When SbTe3 [P4/mmm] is calculated with r2SCAN+rVV10, the unit-cell volume (4 atoms) is 125.3 Å³.